Simulation summary

rocksalt SnS (space group Fm-3m) by DFT-PBEsol -> cell volume (Z = 4) 189.5 Å³
CoPt$_3$Ge$_2$Si$_2$ (space group Pm) by DFT-PBE -> unit cell volume 121.2 Å³, number of formula units Z 1
NaRuCl$_6$ (space group R-3m) by r2SCAN+rVV10 -> unit cell volume (hexagonal axes) 660.7 Å³, number of formula units Z 3
rocksalt SrS by DFT-r2SCAN -> cell volume V (8 atoms) 220.8 Å³, volume per atom 27.61 Å³
CaWN$_3$ (space group P1) by DFT-PBEsol -> cell volume 132.8 Å³, number of atoms in the cell 10
PdAu$_2$Te$_6$ (space group P-31m) by r2SCAN+rVV10 -> conventional cell volume 228.2 Å³, number of atoms in the cell 9, volume per atom 25.35 Å³
CuAu-ordered GaAlAs2 (space group P-4m2) by RPBE -> unit-cell volume 97.55 Å³, number of atoms in the cell 4
Ti$_3$MoCo$_2$ (space group Fmm2) by PET-OMat-S (machine-learned potential) -> cell volume 344.3 Å³, number of formula units Z 4
Ti$_6$CrIr$_5$ (space group Cmmm) by DFT-r2SCAN -> volume of the unit cell 350.6 Å³, number of atoms in the cell 24, volume per atom 14.61 Å³
La$_2$AsTe (space group P4/mmm) by DFT-PBEsol -> unit cell volume 122.3 Å³, number of formula units Z 1, volume per atom 30.57 Å³
La2RhSn4 (space group Amm2) by SevenNet-0 (machine-learned potential) -> cell volume V (14 atoms) 380.1 Å³, volume per atom 27.15 Å³
In$_4$AlPAs$_4$ (space group Imm2) by DFT-r2SCAN -> volume of the conventional unit cell 533.8 Å³, number of formula units Z 2